First-principles data

formula & space group & theory & result \\
\hline
Cu$_{2}$PdSr$_{2}$ & C2/c, #15 & DFT (r2SCAN) & resistivity times mean free path along worst axis 29.7 ×10⁻¹⁶ Ω m² \\
La2Tc2Cl & P63/mmc & r2SCAN+rVV10 & resistivity times mean free path along worst axis 391 ×10⁻¹⁶ Ω m² \\
Ga$_{4}$Ir$_{5}$Mn & P4/mmm, #123 & DFT (r2SCAN) & resistivity times mean free path along worst axis 185 ×10⁻¹⁶ Ω m² \\
ZnSrSi$_{2}$ & Pnma, #62 & DFT (r2SCAN) & resistivity times mean free path along worst axis 151 ×10⁻¹⁶ Ω m² \\
Al$_{5}$Ni$_{3}$ & C2/c, #15 & DFT (r2SCAN) & resistivity times mean free path along worst axis 21.9 ×10⁻¹⁶ Ω m² \\
W$_{2}$Ta$_{3}$ & I4/mmm, #139 & DFT (r2SCAN) & resistivity times mean free path along worst axis 9.74 ×10⁻¹⁶ Ω m² \\
Sn$_{6}$MgBa$_{2}$ & P$\bar{3}$m1, #164 & DFT (r2SCAN) & resistivity times mean free path along worst axis 55.8 ×10⁻¹⁶ Ω m² \\
InMg$_{3}$Sc$_{4}$ & R$\bar{3}$m, #166 & DFT (r2SCAN) & resistivity times mean free path along worst axis 18.1 ×10⁻¹⁶ Ω m² \\
Sn$_{5}$GeSb$_{4}$ & I4/mmm, #139 & r2SCAN+rVV10 & resistivity times mean free path along worst axis 11.0 ×10⁻¹⁶ Ω m² \\
SnZn$_{3}$Sc$_{2}$ & Fmmm, #69 & DFT (r2SCAN) & resistivity times mean free path along worst axis 19.2 ×10⁻¹⁶ Ω m²; spin polarisation of current 13 % \\
La2MgAg3 & P-3m1 & DFT (r2SCAN) & resistivity times mean free path along worst axis 25.7 ×10⁻¹⁶ Ω m² \\
Y5Ag4Au & P4/mmm & DFT (r2SCAN) & resistivity times mean free path along worst axis 16.0 ×10⁻¹⁶ Ω m² \\
In$_{6}$Au$_{2}$Pt & Immm, #71 & DFT (r2SCAN) & resistivity times mean free path along worst axis 12.4 ×10⁻¹⁶ Ω m² \\
TaRh5In4 & P4/mmm & DFT (r2SCAN) & resistivity times mean free path along worst axis 15.1 ×10⁻¹⁶ Ω m² \\
ThSiTe & I4/mmm & r2SCAN+rVV10 & resistivity times mean free path along worst axis 120 ×10⁻¹⁶ Ω m² \\
Zn$_{7}$Pd$_{2}$Y$_{3}$ & R$\bar{3}$m, #166 & DFT (r2SCAN) & resistivity times mean free path along worst axis 15.1 ×10⁻¹⁶ Ω m² \\
Al$_{7}$Ga$_{5}$ & C2/m, #12 & DFT (r2SCAN) & resistivity times mean free path along worst axis 7.09 ×10⁻¹⁶ Ω m² \\
Zn$_{2}$Ir$_{2}$La & P4/mmm, #123 & DFT (r2SCAN) & resistivity times mean free path along worst axis 21.9 ×10⁻¹⁶ Ω m² \\
ZnRh$_{3}$V$_{2}$ & P4/mmm, #123 & DFT (r2SCAN) & resistivity times mean free path along worst axis 18.4 ×10⁻¹⁶ Ω m² \\
GaNi$_{5}$Y$_{12}$ & Immm, #71 & DFT (r2SCAN) & resistivity times mean free path along worst axis 33.8 ×10⁻¹⁶ Ω m² \\
Ti4WAl3 & P4/mmm & DFT (r2SCAN) & resistivity times mean free path along worst axis 20.8 ×10⁻¹⁶ Ω m²; spin polarisation of current 16 % \\
Pt$_{7}$Co$_{2}$ & Fmmm, #69 & DFT (r2SCAN) & resistivity times mean free path along worst axis 10.8 ×10⁻¹⁶ Ω m²; spin polarisation of current 23 % \\
CuNi$_{2}$Mg$_{2}$ & P4/mbm, #127 & DFT (r2SCAN) & resistivity times mean free path along worst axis 30.3 ×10⁻¹⁶ Ω m² \\
AuTi4N3 & P63/mmc & DFT (r2SCAN) & resistivity times mean free path along worst axis 24.6 ×10⁻¹⁶ Ω m² \\
Ag$_{2}$Gd & I4/mmm, #139 & DFT (r2SCAN) & resistivity times mean free path along worst axis 22.5 ×10⁻¹⁶ Ω m² \\
Al$_{4}$AuNiY$_{2}$ & Amm2, #38 & DFT (r2SCAN) & resistivity times mean free path along worst axis 42.5 ×10⁻¹⁶ Ω m² \\
Fe6NiIr & P4/mmm & DFT (r2SCAN) & resistivity times mean free path along worst axis 15.8 ×10⁻¹⁶ Ω m²; spin polarisation of current 84 % \\
CuTi$_{6}$Sb$_{2}$ & P$\bar{6}$2m, #189 & DFT (r2SCAN) & resistivity times mean free path along worst axis 66.5 ×10⁻¹⁶ Ω m² \\
Fe$_{4}$ZrSc$_{2}$Si$_{4}$ & Immm, #71 & DFT (r2SCAN) & resistivity times mean free path along worst axis 51.3 ×10⁻¹⁶ Ω m² \\
FeLa$_{2}$N$_{2}$ & I4/mmm, #139 & DFT (r2SCAN) & resistivity times mean free path along worst axis 41.1 ×10⁻¹⁶ Ω m² \\
SrAu2Sn2 & P21/m & DFT (r2SCAN) & resistivity times mean free path along worst axis 25.0 ×10⁻¹⁶ Ω m² \\
AuAgPd$_{4}$ & Cmmm, #65 & DFT (r2SCAN) & resistivity times mean free path along worst axis 11.6 ×10⁻¹⁶ Ω m² \\